Calculated properties

DFT-r2SCAN gives Ge1 Pt1 U1 (#62) an elastic constant C44 of 49.8 GPa, an elastic constant C55 of 67.3 GPa and an elastic constant C66 of 46.3 GPa.
r²SCAN+rVV10 gives ordered AgI₀.₇₅Br₀.₂₅ (#121) an elastic constant C11 of 34.9 GPa, an elastic constant C12 of 32.0 GPa, an elastic constant C13 of 31.9 GPa, an elastic constant C33 of 35.1 GPa, an elastic constant C44 of 5.4 GPa and an elastic constant C66 of 5.4 GPa.
r²SCAN+rVV10 predicts that SnO (Pbcm) has an elastic constant C44 of 52.1 GPa, an elastic constant C55 of 21.4 GPa and an elastic constant C66 of 1.1 GPa.
DFT-r2SCAN predicts that Ba1 Ca1 Sr2 Zn1 (#123) has an elastic constant C11 of 34.9 GPa, an elastic constant C12 of 5.7 GPa, an elastic constant C13 of 7.5 GPa, an elastic constant C33 of 32.6 GPa, an elastic constant C44 of 8.8 GPa and an elastic constant C66 of 7.5 GPa.
DFT-r2SCAN gives MnFeIr4Ga2 (P4/mmm) an elastic constant C11 of 409 GPa, an elastic constant C12 of 137 GPa, an elastic constant C13 of 198 GPa, an elastic constant C33 of 345 GPa, an elastic constant C44 of 136 GPa and an elastic constant C66 of 75.0 GPa.
DFT-r2SCAN gives Co1 Fe1 Zr6 (#38) an elastic constant C44 of 40.5 GPa, an elastic constant C55 of 32.3 GPa and an elastic constant C66 of 42.2 GPa.
r²SCAN+rVV10 predicts that As2 Sb1 Sr4 (#122) has an elastic constant C11 of 74.3 GPa, an elastic constant C12 of 21.0 GPa, an elastic constant C13 of 18.1 GPa, an elastic constant C33 of 88.3 GPa, an elastic constant C44 of 16.2 GPa and an elastic constant C66 of 9.9 GPa.
DFT-r2SCAN gives Ge2 Rh1 Ru1 Sr1 (#119) an elastic constant C11 of 193 GPa, an elastic constant C12 of 73.1 GPa, an elastic constant C13 of 52.6 GPa, an elastic constant C33 of 107 GPa, an elastic constant C44 of 59.6 GPa and an elastic constant C66 of 86.0 GPa.
DFT-r2SCAN predicts that Bi2 In1 O6 Sr1 (#146) has an elastic constant C11 of 172 GPa, an elastic constant C12 of 126 GPa, an elastic constant C13 of 88.8 GPa, an elastic constant C33 of 115 GPa, an elastic constant C44 of 39.8 GPa and an elastic constant C14 of -8.9 GPa.
DFT-r2SCAN predicts that Al4 Ni3 Pd1 (#123) has an elastic constant C11 of 303 GPa, an elastic constant C12 of 68.0 GPa, an elastic constant C13 of 151 GPa, an elastic constant C33 of 222 GPa, an elastic constant C44 of 119 GPa and an elastic constant C66 of 38.4 GPa.
DFT-r2SCAN gives Ag2 Ga1 Ge1 Sr1 (#107) an elastic constant C11 of 117 GPa, an elastic constant C12 of 21.1 GPa, an elastic constant C13 of 54.9 GPa, an elastic constant C33 of 104 GPa, an elastic constant C44 of 33.3 GPa and an elastic constant C66 of 20.7 GPa.
DFT-r2SCAN gives Ba1 O7 S2 (#2) an elastic constant C44 of 17.3 GPa, an elastic constant C55 of 10.2 GPa, an elastic constant C66 of 3.9 GPa, an elastic constant C14 of -7.3 GPa, an elastic constant C15 of -1.0 GPa and an elastic constant C16 of -1.1 GPa.
r²SCAN+U gives Ni2Ge3O8 (C2/m) an elastic constant C44 of 113 GPa, an elastic constant C55 of 58.7 GPa, an elastic constant C66 of 54.2 GPa, an elastic constant C15 of 40.2 GPa, an elastic constant C25 of 2.3 GPa and an elastic constant C35 of -14.3 GPa.
r²SCAN+rVV10 predicts that Ag1 In1 Te2 (#160) has an elastic constant C11 of 62.9 GPa, an elastic constant C12 of 41.9 GPa, an elastic constant C13 of 27.6 GPa, an elastic constant C33 of 61.5 GPa, an elastic constant C44 of 9.2 GPa and an elastic constant C14 of -3.8 GPa.
DFT-r2SCAN gives chantalite (CaAl₂SiO₄(OH)₄) an elastic constant C16 of -2.5 GPa.
DFT-r2SCAN predicts that Mo2 Ru1 V3 (#123) has an elastic constant C11 of 434 GPa, an elastic constant C12 of 165 GPa, an elastic constant C13 of 153 GPa, an elastic constant C33 of 440 GPa, an elastic constant C44 of 54.7 GPa and an elastic constant C66 of 74.6 GPa.
r²SCAN+rVV10 gives Cd2ZnSe2S (Cmc21) an elastic constant C44 of 16.6 GPa, an elastic constant C55 of 16.2 GPa and an elastic constant C66 of 17.9 GPa.
r²SCAN+U gives Ca1 F5 V1 (#14) an elastic constant C44 of 34.3 GPa, an elastic constant C55 of 24.5 GPa, an elastic constant C66 of 67.7 GPa, an elastic constant C15 of 6.1 GPa, an elastic constant C25 of 9.4 GPa and an elastic constant C35 of -16.7 GPa.
DFT-r2SCAN predicts that La3 Mg2 (#139) has an elastic constant C11 of 47.4 GPa, an elastic constant C12 of 21.4 GPa, an elastic constant C13 of 24.6 GPa, an elastic constant C33 of 38.7 GPa, an elastic constant C44 of 33.6 GPa and an elastic constant C66 of 32.0 GPa.
DFT-r2SCAN gives Ag1 La2 N1 (#63) an elastic constant C11 of 104 GPa, an elastic constant C12 of 48.4 GPa, an elastic constant C13 of 52.2 GPa, an elastic constant C22 of 112 GPa, an elastic constant C23 of 52.1 GPa and an elastic constant C33 of 135 GPa.
r²SCAN+rVV10 gives Cu1 Sb1 Se3 Sr1 (#11) an elastic constant C46 of -0.6 GPa.
r²SCAN+rVV10 predicts that Tl2Hg3Te4 (C2/c) has an elastic constant C11 of 35.3 GPa, an elastic constant C12 of 23.9 GPa, an elastic constant C13 of 13.1 GPa, an elastic constant C22 of 51.1 GPa, an elastic constant C23 of 22.6 GPa and an elastic constant C33 of 31.8 GPa.
DFT-r2SCAN gives Nb12IrSn3 (Pmmm) an elastic constant C44 of 54.4 GPa, an elastic constant C55 of 68.4 GPa and an elastic constant C66 of 57.1 GPa.
DFT-r2SCAN predicts that Au3 Ga1 Sr2 (#25) has an elastic constant C11 of 55.1 GPa, an elastic constant C12 of 40.1 GPa, an elastic constant C13 of 33.7 GPa, an elastic constant C22 of 103 GPa, an elastic constant C23 of 73.1 GPa and an elastic constant C33 of 103 GPa.
DFT-r2SCAN gives Ba3 Ca1 Sr3 (#176) an elastic constant C11 of 22.2 GPa, an elastic constant C12 of 9.8 GPa, an elastic constant C13 of 2.5 GPa, an elastic constant C33 of 24.5 GPa and an elastic constant C44 of 6.7 GPa.
DFT-r2SCAN predicts that Au4 Ba1 Mg1 Zn2 (#166) has an elastic constant C11 of 108 GPa, an elastic constant C12 of 57.2 GPa, an elastic constant C13 of 41.3 GPa, an elastic constant C33 of 77.6 GPa, an elastic constant C44 of 19.5 GPa and an elastic constant C14 of -12.8 GPa.
r²SCAN+rVV10 gives Al1 C1 Y1 (#63) an elastic constant C11 of 289 GPa, an elastic constant C12 of 72.3 GPa, an elastic constant C13 of 50.4 GPa, an elastic constant C22 of 175 GPa, an elastic constant C23 of 20.0 GPa and an elastic constant C33 of 263 GPa.
DFT-r2SCAN predicts that monoclinic LaPO₄ has an elastic constant C11 of 252 GPa, an elastic constant C12 of 74.2 GPa, an elastic constant C13 of 71.1 GPa, an elastic constant C22 of 207 GPa, an elastic constant C23 of 69.6 GPa and an elastic constant C33 of 183 GPa.
r²SCAN+rVV10 predicts that Cs5 F1 S2 (#15) has an elastic constant C11 of 30.6 GPa, an elastic constant C12 of 15.2 GPa, an elastic constant C13 of 10.0 GPa, an elastic constant C22 of 33.1 GPa, an elastic constant C23 of 19.3 GPa and an elastic constant C33 of 18.5 GPa.
DFT-r2SCAN gives Cu6 La12 O25 (#5) an elastic constant C44 of 72.9 GPa, an elastic constant C55 of 61.8 GPa, an elastic constant C66 of 72.8 GPa, an elastic constant C15 of 25.7 GPa, an elastic constant C25 of 0.2 GPa and an elastic constant C35 of -22.9 GPa.
DFT-r2SCAN gives Ba2 N2 O11 Ti6 (#8) an elastic constant C44 of 87.1 GPa, an elastic constant C55 of 52.5 GPa, an elastic constant C66 of 84.3 GPa, an elastic constant C15 of 5.8 GPa, an elastic constant C25 of 2.6 GPa and an elastic constant C35 of 13.1 GPa.
DFT-r2SCAN gives Os2B3 (P63/mmc) an elastic constant C11 of 566 GPa, an elastic constant C12 of 211 GPa, an elastic constant C13 of 197 GPa, an elastic constant C33 of 933 GPa and an elastic constant C44 of 227 GPa.